Calculated properties

formula & space group & system & functional & remark & result \\
\hline
La$_4$Co intermetallic & I4$_1$/amd & - & DFT-r2SCAN & - & elastic stiffness C11 51.9 GPa; elastic stiffness C12 27.4 GPa; elastic stiffness C13 17.5 GPa; elastic stiffness C33 43.6 GPa; elastic stiffness C44 12.3 GPa; elastic stiffness C66 14.9 GPa \\
NdRhSi$_3$ (neodymium rhodium silicide) & I4mm & (001) facet, terminated by Nd over Si & DFT-r2SCAN & - & E$_{vac}$ − E$_F$ 2.72 eV \\
AlN (aluminum nitride) & - & Y–Zn complex (Y$_\text{Al}$–Zn$_\text{Al}$) & DFT-r2SCAN & - & pair binding energy (energy released on pairing) for Y$_\text{Al}^{0}$ + Zn$_\text{Al}^{+1}$ -> (Y$_\text{Al}$–Zn$_\text{Al}$)$^{+1}$ 0.23 eV; pair binding energy (energy released on pairing) for Y$_\text{Al}^{0}$ + Zn$_\text{Al}^{0}$ -> (Y$_\text{Al}$–Zn$_\text{Al}$)$^{0}$ 0.25 eV; pair binding energy (energy released on pairing) for Y$_\text{Al}^{0}$ + Zn$_\text{Al}^{-1}$ -> (Y$_\text{Al}$–Zn$_\text{Al}$)$^{-1}$ 0.05 eV \\
Ta3Nb4Au2 & C2/m & - & DFT-r2SCAN & - & computed energy gap including spin-orbit interaction 0.00 eV \\
ZrTiPd intermetallic & P4/nmm & -1.6% biaxial strain in the (001) plane & DFT-r2SCAN & - & cell volume per atom 17.9 Å3/atom \\
SrLuCuS$_3$ (strontium lutetium copper sulfide) & Cmcm & Lu vacancy defect, in the growth that favours it most & r2SCAN with HSE06 band edges & - & defect formation energy E^f for a mid-gap Fermi level 1.06 eV \\
K4GdNp3O12 & Im-3m & - & DFT-HSE06 & - & computed band gap 2.65 eV \\
Hf$_6$Si$_2$BC & C2/m & - & vdW-DF-cx & - & computed band gap 0.00 eV \\
Ag$_3$LaGa$_2$O$_6$ (silver lanthanum gallium oxide) & C2/m & - & DFT-r2SCAN & - & electron effective mass 0.40 m0 \\
YbPt2Si & Pnma & - & DFT-r2SCAN & - & absolute local spin moment on Yb including SOC 0.30 Bohr magnetons \\
Y$_3$Rh$_2$Sn$_3$ intermetallic & Cmcm & - & DFT-r2SCAN & - & computed band gap 0.00 eV \\
V$_2$MoO$_8$ (vanadium molybdenum oxide) & Cmm2 & +2% biaxial strain in the (001) plane & DFT-PBEsol & - & min. optical phonon freq. at Γ (imag. as negative) -192.4 cm⁻¹ \\
Zr3Rh2Pd & P4/mmm & - & DFT-r2SCAN & - & cell volume per atom 18.0 Å3/atom \\
Ag2GeTeS2 & Imm2 & - & r2SCAN with spin–orbit coupling & The undoped crystal's own electrons and holes change the coefficient by 10 μV/K or more up to 10¹⁸ per cm³ at 600 K and up to 10¹⁹ at 900 K, and the second set's often at heavier doping and lower temperature too. Those values, of which some even have their sign reversed, hang on the gap, and on giving electrons and holes the same relaxation time. r2SCAN usually makes a gap too narrow. HSE06 gives these bands a gap of 0.97 eV & c-axis electrical conductivity per relaxation time σ/τ of the undoped material at 300 K 0.00033 ×10¹⁸ per Ω m s; c-axis electrical conductivity per relaxation time σ/τ of the undoped material at 600 K 0.050 ×10¹⁸ per Ω m s; c-axis electrical conductivity per relaxation time σ/τ of the undoped material at 900 K 0.34 ×10¹⁸ per Ω m s \\
VGeP & I4mm & - & PET-OMAD-S (machine-learned potential) & - & min. optical phonon freq. at Γ (imag. as negative) 192.1 cm⁻¹ \\
Mg$_3$SeS$_2$ & Cc & - & DFT-r2SCAN & - & shear elastic modulus 20 GPa; tensile modulus 54 GPa \\
Hf$_2$RuRh intermetallic & Fm$\bar{3}$m & - & DFT-HSE06 & - & min. optical phonon freq. at Γ (imag. as negative) 143.8 cm⁻¹ \\
La2NiPd3Sn4 & P-4m2 & - & DFT-r2SCAN & - & bare Drude plasma energy 4.53 eV; unscreened plasma energy (minimum over polarisation directions) 3.67 eV; lowest plasmon energy 12.47 eV; −ε$_1$/ε$_2$ at 633 nm 0.36; solar absorptance at zero transmittance 43 %; T$_{lum}$ (film thickness 10 nm) 39 % \\
CdGa2Cl4 & Pbam & - & r2SCAN+rVV10 & - & energy above hull (E$_{hull}$) 109 meV/atom; E$_{coh}$ per atom 2.85 eV/atom; calculated density 3.50 g/cm³ \\
Li4AgCl5 & R3m & - & DFT-PBEsol & without LO-TO splitting & highest phonon wavenumber at q = 0 (without LO–TO splitting) 418 cm⁻¹ \\
Sn$_{0.133}$Zn$_{0.867}$S & F$\bar{4}$3m & random solid solution & DFT-r2SCAN & The cell didn't keep the structure that is given, since its atoms moved up to 1.1 Å from their sites, so its values are those of a distorted form & cell volume per atom 20.6 Å3/atom \\
Mg$_4$B$_6$O$_{12}$S & I$\bar{4}$3m & - & DFT-r2SCAN & - & cell volume per atom 9.8 Å3/atom \\
CaZn$_4$ intermetallic & I4/mmm & - & DFT-r2SCAN & - & ω$_p$ 6.29 eV; rms band velocity at the Fermi level 9.60 ×10⁵ m/s; resistivity–mean free path product (ρλ) 12.5 ×10⁻¹⁶ Ω m²; lowest plasma frequency ω$_p$ 6.26 eV; largest principal value of ω$_p$ 6.35 eV; ρ$_{0λ}$ along the best axis 12.0 ×10⁻¹⁶ Ω m² \\
Zr$_4$S$_3$OH$_4$Br$_4$ & R3m & - & SevenNet-l3i5+D3(BJ) (machine-learned potential) & - & cell volume per atom 18.1 Å3/atom \\
SrNiPd$_2$In$_4$ intermetallic & R$\bar{3}$m & - & DFT-r2SCAN & metallic, and in good metals electrons carry most of the heat & Pugh's ratio B/G 2.26; speed of sound (longitudinal) 3.65 km/s; v$_t$ 1.92 km/s; mean sound velocity v$_m$ 2.15 km/s; Θ$_D$ 229 K; κ$_{ph}$,min 0.54 W m-1 K-1 \\
KAt & Fm$\bar{3}$m & - & DFT-HSE06 & - & unit cell dimension a 7.326 angstrom; calculated density 4.208 g/cm³; mean NN distance 3.663 angstrom; shortest interatomic distance involving K 3.663 angstrom \\
YCuZnIn$_2$ intermetallic & I4mm & - & DFT-PBEsol & - & electronic DOS in a window of about ±0.2 eV centered on the Fermi energy 0.419 states/eV per atom \\
Ca$_6$In$_2$O (calcium indium oxide) & Fm$\bar{3}$m & (110) facet, terminated by Ca$_2$In$_2$O over 2 Ca & DFT-r2SCAN & - & E$_{vac}$ − E$_F$ 2.97 eV \\
Ti$_3$TaSn$_2$ intermetallic & P$\bar{3}$m1 & - & DFT-r2SCAN & - & d(log moment)/d(log volume) 7.24; bulk modulus (K) 128 GPa \\
InGaSeS$_2$ & Cmc2$_1$ & - & r2SCAN+rVV10 & - & computed band gap 1.91 eV \\
Mg$_2$Pt$_3$O$_8$ (magnesium platinum oxide) & C2/m & Mg vacancy defect & DFT-HSE06 & further charges may be stable & (−1/−2) charge transition level above the VBM 1.37 eV; (−1/−2) charge transition level below the CBM 1.67 eV \\
Sc$_3$Zn$_4$Si$_4$ (scandium zinc silicide) & Immm & - & DFT-r2SCAN & - & cell volume per atom 16.3 Å3/atom \\